DFT results

RuCoNiCu2Al5 (Amm2), -3.6% uniaxial strain along [001] by PBEsol -> near-Fermi-level density of states (DOS, window half-width ≈ 0.2 eV) 0.289 states/eV per atom, maximum site-projected spin moment 0.000 Bohr magnetons, ΔE vs. the undeformed cell 11.40 meV/atom, uniaxial normal stress (compression negative) -8.270 GPa
Sr5Ru3 (P321) by r2SCAN -> density 3.46 g cm⁻³, E_coh per atom 3.43 eV atom⁻¹, DOS at E_F 0.76 per eV per atom